First-principles data

[r2SCAN meta-GGA] Ti2Mn4Ga3C3 in C2/c: DOS at the Fermi level = 0.44 per eV per atom
[r2SCAN meta-GGA] Ni2RhSe2 in P-1: DOS at the Fermi level = 0.49 per eV per atom
[r2SCAN meta-GGA] Al3Y4 in P6/mmm: DOS at the Fermi level = 0.71 per eV per atom
[r2SCAN meta-GGA] Fe3MgB4 in Cmcm: DOS at the Fermi level = 0.27 per eV per atom
[r2SCAN meta-GGA] CuPt2Sc in P4/mmm: DOS at the Fermi level = 0.16 per eV per atom
[r2SCAN meta-GGA] CrRu5Al4 in P4/mmm: DOS at the Fermi level = 0.62 per eV per atom
[r2SCAN meta-GGA] CoPtSn4 in P4/mmm: DOS at the Fermi level = 0.27 per eV per atom
[r2SCAN meta-GGA] PtGe13Si17P in Pm: DOS at the Fermi level = 0.065 per eV per atom
[r2SCAN meta-GGA] AuRhTaTi in P4mm: DOS at the Fermi level = 0.48 per eV per atom
[r2SCAN meta-GGA] Cd2RhLi in Fm-3m: DOS at the Fermi level = 0.33 per eV per atom
[r2SCAN meta-GGA] Sn5Ni2Sc4 in P2/m: DOS at the Fermi level = 0.50 per eV per atom
[r2SCAN meta-GGA] orthorhombic neptunium: DOS at the Fermi level = 1.97 per eV per atom